{"compound": "Rh₈Cu₃AlSn₄", "space_group": "Pm3̄m, No. 221", "system": "element: Sn", "method": "r²SCAN, harmonic", "single-axis r.m.s. atomic displacement √⟨u²⟩ of Sn at T = 298 K (r2SCAN meta-GGA) [Å]": 0.066}